When zinc-blende BeS in F-43m (+0.75% biaxial strain in the (111) plane) is calculated with GGA-PBEsol, the me* is 0.36 m_e.
We ran HSE on an interstitial hydrogen atom (H_i) in CuAu-ordered InAlAs2 and found that its charge-state transition level (+/-) referenced to the VBM is 0.93 eV and its charge-state transition level (+/-) under the CBM is 0.60 eV.